Calculated properties

When Nb2W3Mo2 (space group R-3m) is calculated with r2SCAN, the mean Bader effective charge Q_B of Nb is 0.74 e, the mean Bader effective charge Q_B of W is -0.38 e and the mean Bader effective charge Q_B of Mo is -0.17 e.
When InGa2Sb3 (space group Imm2) is calculated with PET-OMat-S (machine-learned potential), the Hill-averaged shear modulus G_H is 23.33 GPa, the Young's modulus (Voigt–Reuss–Hill average) is 58.90 GPa, the Voigt-Reuss-Hill Poisson ratio ν_VRH is 0.262, the calculated Vickers hardness (empirical relation) is 3.523 GPa, the polycrystalline longitudinal elastic wave velocity v_l is 3.679 km/s and the speed of sound (shear waves, polycrystal) is 2.089 km/s.
When delafossite AgScO2 (space group R-3m) is calculated with r²SCAN+rVV10, the magnetic moment is 0.00 μ_B/atom.
When tetragonal RbCsGeBr₂Cl₂ (space group I4mm) is calculated with HSE06, the calculated energy band gap is 1.84 eV.
We ran r²SCAN+rVV10 on trigonal Ca₃TeSe₂ (space group P3̄m1) (calculated at 600 K) and found that its lattice thermal conductivity along the a axis is 3.5 W m-1 K-1, its LTC along the b-axis is 3.5 W m-1 K-1 and its lattice thermal conductivity along [001] is 3.5 W m-1 K-1.
We ran r2SCAN on NdSm3Cu2O8 (space group P4mm) and found that its net magnetic moment excluding 4f moments is 0.00 μB per formula unit.
When a-SnO₂–SiO₂–ZnO (52 mol% SnO₂, 26 mol% SiO₂, 22 mol% ZnO) is calculated with r²SCAN+rVV10 (remark: a learned potential made the glass), the harmonic heat capacity at 100 K is 0.185 kJ/(kg K), the harmonic heat capacity at 150 K is 0.275 kJ/(kg K), the harmonic heat capacity at 200 K is 0.345 kJ/(kg K), the harmonic heat capacity at 250 K is 0.400 kJ/(kg K), the harmonic heat capacity at 300 K is 0.443 kJ/(kg K) and the harmonic heat capacity at 400 K is 0.500 kJ/(kg K).
We ran r2SCAN on orthorhombic UCe₂N₄ (space group Pbam) and found that its Ce 5d PDOS at E_F (states/eV/Ce atom) is 0.12, its Ce 4f PDOS at E_F (states/eV/Ce atom) is 1.79, its U 6d PDOS at E_F (states/eV/U atom) is 0.031, its U 5f PDOS at E_F (states/eV/U atom) is 1.84 and its N 2p PDOS at E_F (states/eV/N atom) is 0.022.
We ran r²SCAN+U on CaZnFe(AsO4)2(O2) (space group P-1) and found that its rms atomic displacement of calcium per Cartesian direction at 0 K is 0.058 Å, its rms atomic displacement of zinc per Cartesian direction at 0 K is 0.045 Å, its rms atomic displacement of iron per Cartesian direction at 0 K is 0.042 Å, its rms atomic displacement of arsenic per Cartesian direction at 0 K is 0.036 Å and its rms atomic displacement of oxygen per Cartesian direction at 0 K is 0.060 Å.
When monoclinic Ni₇ZnGe₁₂O₃₂ (space group Cm) is calculated with r²SCAN+U, the ρ_calc is 5.80 g/cm^3 and the energy above the lowest-energy combination of other phases is 77 meV per atom.
We ran r2SCAN on orthorhombic NaBC₄O₈ (space group Cmcm) (calculated at 300 K) and found that its lattice thermal conductivity κ_L is 1.5 W m-1 K-1, its phonon thermal diffusivity D_ph is 0.77 mm²/s and its constant-volume heat capacity is 1.97 MJ/(m³ K).
We ran r2SCAN on hexagonal GaCuSc (space group P6̄2m) and found that its mean Bader effective charge Q_B of Sc is 1.55 e, its mean Bader effective charge Q_B of Cu is -1.06 e and its mean Bader effective charge Q_B of Ga is -0.48 e.
We ran HSE06 with spin–orbit coupling on holes in Ag2MgSnS4 (space group P-42m) and found that its S at carrier concentration 1e+18 cm⁻³ and T = 600 K is 703 μV/K, its S at carrier concentration 1e+19 cm⁻³ and T = 600 K is 505 μV/K, its S at carrier concentration 1e+20 cm⁻³ and T = 600 K is 312 μV/K and its S at carrier concentration 1e+21 cm⁻³ and T = 600 K is 150 μV/K.
We ran r2SCAN on tetragonal AlCuLaSi₂ (space group I4̄m2) and found that its second-order elastic constant C11 is 179 GPa, its second-order elastic constant C12 is 49.5 GPa, its second-order elastic constant C13 is 70.7 GPa, its second-order elastic constant C33 is 136 GPa, its second-order elastic constant C44 is 39.0 GPa and its second-order elastic constant C66 is 56.3 GPa.
We ran r²SCAN+rVV10 on orthorhombic Rb₅AsS₄F₂ (space group Amm2) and found that its electron effective mass m_e* along the a direction is 0.70 m_0, its conduction-band effective mass along b is 1.2 m_0 and its c-axis electron effective mass is 1.8 m_0.
When orthorhombic Li₂GeSiS₄ (space group Pmn2₁) is calculated with r2SCAN, the volume per atom is 20.4 A^3/atom.